First-principles data

r2SCAN meta-GGA gives BaAg2Sn2 [I4/mmm] a mean phonon frequency (Ba) of 80 cm-1, a mean phonon frequency (Ag) of 83 cm-1 and a mean phonon frequency (Sn) of 105 cm-1. v2-sregTM predicts that γ-MoC [P-6m2] (+2% biaxial strain in the (10-10) plane) has a density of states within about 0.2 eV of the Fermi level of 0.214 states/eV per atom and a mean Fermi velocity of 5.350 10⁵ m/s. r2SCAN+rVV10 gives K3AlBi2 [Ibam] an energy above hull of 0.0 meV/atom, a cohesive energy of 2.39 eV/atom, a density of 3.98 g/cm³ and a formation energy with spin-orbit coupling of -0.438 eV/atom. r2SCAN+rVV10 gives a MnSb(10-10)/RbF(100) stack (remark: this method failed a lab check: work of separation) a work of separation of 0.20 J/m². r2SCAN with HSE06 band edges predicts that interstitial H in InO [I4/mmm] (in the growth that favours it most) has a formation energy with Fermi level in mid gap of 1.08 eV. r2SCAN meta-GGA gives AgMg(CO3)2 [P-1] an electron density of states mass of 16 m_e, an effective density of conduction states at 300 K of 1.5e+21 per cm³, a distance to the next conduction band of its spin of 4.13 eV, a hole mass of 3.9 m_e, a hole density of states mass of 5.9 m_e and an effective density of valence states at 300 K of 3.6e+20 per cm³. r2SCAN+rVV10 predicts that Nb5Cr [Cmmm] (under an applied pressure of 10 GPa) has a density of states within about 0.2 eV of the Fermi level of 1.146 states/eV per atom. r2SCAN+rVV10 predicts that a MoO3(100)/Bi2MoO6(100) stack has a work of separation of 0.22 J/m², a shortest distance across of 2.65 Å and an interface dipole of 0.46 eV. r2SCAN meta-GGA gives Na2TiO3 [C2/c] (T = 300 K) a cubic forces at classical thermal displacements percent of harmonic of 17, a four phonon percent of heat carrying phonons scattering of 7 and a tunnelling percent of conductivity of 6. r2SCAN+D3(BJ)-ATM+SOC gives LiBSe2 [I-42d] an energy of formation of -0.7 eV/atom. r2SCAN+rVV10 predicts that a trigonal GeO2(10-10)/CaCO3(10-11) stack has a work of separation of 1.60 J/m², a shortest distance across of 1.81 Å and an interface dipole of 2.27 eV. DFT (PBEsol) gives MgCdHg2Te4 [R3m] (remark: doubtful: the gap is so narrow that the bands may be inverted) a hole mass (harmonic mean over directions) of 0.063 m_e.